Calculated properties

According to r2SCAN+rVV10, a trigonal SbS(0001) slab [P-3m1, #164] (S-terminated, with Sb, S, Sb, S and Sb beneath) has a cleavage energy per unit area of 18.5 meV/Å² and an isotropic part of the surface stress tensor (positive for tension) of 0.1 N/m.